Task: estimate the GGA-PBEsol result for filled skutterudite Os4LaAs12.
Answer: N(E) within ~0.4 eV of EF 0.563 states/eV per atom

Q: What does r2SCAN+rVV10 give for La2SeS2 in P-3m1?
A: The me* is 0.78 m0.

Q: What does r2SCAN meta-GGA give for inverse Heusler GaCoFe2?
A: The largest site-resolved magnetic moment is 2.79 μB, the saturation magnetization is 1.59 T, the absolute value of the spin polarization at EF is 51 % and the energetic preference for ferromagnetism over the lowest-lying alternative ordering is 104 meV per magnetic atom.
As measured, GaCoFe2 (L2_1, Fm-3m) has a saturation moment per atom of 1.27 μB.

Q: What does r2SCAN meta-GGA give for Al5Ca3 in P63/mmc?
A: The bulk resistivity times mean free path along the axis where the product is largest is 26.0 ×10⁻¹⁶ Ω m².